First-principles data

1. MgV<sub>2</sub>O<sub>2</sub>F<sub>8</sub> (C2/m): SevenNet-l3i5+D3(BJ) (machine-learned potential) cell volume V 383.0 Å³, number of atoms in the cell 26
2. TaTiN2 (Amm2): PBEsol unit cell volume (24 atoms) 243.0 Å³
3. YRu<sub>2</sub>CP (Cmcm): PET-OMAD-S (machine-learned potential) cell volume V (Z = 4) 284.6 Å³
4. AuInPd (F-43m): rSCAN volume of the unit cell 250.1 Å³, number of atoms in the cell 12
5. FeCo2Si3 (P212121): r2SCAN conventional cell volume (Z = 4) 256.1 Å³, volume per atom 10.67 Å³
6. AuAlTe<sub>2</sub> (P3m1): PBEsol cell volume V (Z = 1) 120.9 Å³
7. ScCr3W2 (Cm): PBEsol unit cell volume (Z = 2) 167.6 Å³
8. NiZrP<sub>2</sub> (P4/nmm): PBE volume of the conventional unit cell (Z = 2) 116.8 Å³
9. InAl<sub>2</sub>N<sub>3</sub> (Cc): PET-OMat-S (machine-learned potential) conventional cell volume 292.9 Å³, number of atoms in the cell 24
10. HfPtS<sub>2</sub>Se<sub>2</sub> (Cm): PET-MAD-S 1.6+D3(BJ) (machine-learned potential) unit-cell volume 263.9 Å³, number of atoms in the cell 12
11. SiTe2 (P21/c): r²SCAN+D3(BJ) conventional cell volume (Z = 4) 404.0 Å³
12. AuReO<sub>4</sub> (I-4): r2SCAN (remark: doubtful: it relaxed to a cell whose proportions differ from the given one's by over 8%) unit-cell volume 216.0 Å³, number of formula units Z 2, volume per atom 18.00 Å³
13. O3-LCO: revPBE unit-cell volume (hexagonal axes, 12 atoms) 101.3 Å³, volume per atom 8.438 Å³
14. TiGe2N4 (R-3m): HSE06+D3 volume of the conventional unit cell (hexagonal axes) 228.5 Å³, number of atoms in the cell 21
15. Al4CN2Se (I-42m): SevenNet-l3i5 (machine-learned potential) cell volume 211.5 Å³, number of atoms in the cell 16
16. PdAl<sub>3</sub> (Pnma): r2SCAN conventional cell volume (16 atoms) 259.4 Å³